DFT results

CsTlAg<sub>2</sub>Br<sub>4</sub> (space group I222, orthorhombic); HSE06; unit cell volume (16 atoms): 615.5 Å³; volume per atom: 38.47 Å³
nickel digermanide (space group Pnnm, orthorhombic); SG4; unit cell volume: 90.01 Å³; number of atoms in the cell: 6; volume per atom: 15.00 Å³
LaNiGe<sub>2</sub> (space group R-3m, rhombohedral); PET-OMat-S (machine-learned potential); unit cell volume (hexagonal axes): 236.9 Å³; number of atoms in the cell: 12; volume per atom: 19.74 Å³
BaCaBiF (space group P4/nmm, tetragonal); HSE06; unit cell volume: 246.3 Å³; number of atoms in the cell: 8
CdHg<sub>2</sub>Se<sub>3</sub> (space group P3m1, trigonal); WC; unit cell volume (Z = 1): 176.8 Å³
K16Cd8OTe15 (space group Pmc21); r2SCAN+rVV10; unit cell volume: 2948 Å³; number of atoms in the cell: 80
PdAsS (space group P2<sub>1</sub>3, cubic); r²SCAN; unit cell volume (Z = 4): 215.3 Å³
SnMoSe3Te (space group P3m1); PBE+D3(BJ); unit cell volume: 141.0 Å³; number of formula units Z: 1
Co<sub>3</sub>Pt<sub>5</sub> (space group Pmm2, orthorhombic); PBEsol; unit cell volume (Z = 1): 109.0 Å³; volume per atom: 13.62 Å³
Na4CeIn3S8 (space group R-3m); r²SCAN; unit cell volume (hexagonal axes): 1055 Å³; number of atoms in the cell: 48; volume per atom: 21.98 Å³
full-Heusler Fe<sub>2</sub>MnSi; r²SCAN; unit cell volume: 172.8 Å³; number of formula units Z: 4
CoNiGeSi (space group Pmn21); LDA; unit cell volume (8 atoms): 95.74 Å³
La5As4Te (space group Immm); r2SCAN+rVV10; unit cell volume (Z = 2): 605.0 Å³
AlTlBi<sub>2</sub> (space group I-42d, tetragonal); r2SCAN+SOC; unit cell volume (Z = 4): 588.1 Å³
K2CaNpF8 (space group I-4m2); r2SCAN+U; unit cell volume (Z = 2): 373.4 Å³
Ru<sub>2</sub>MoSi<sub>6</sub> (space group Immm, orthorhombic); PBE; unit cell volume: 242.7 Å³; number of formula units Z: 2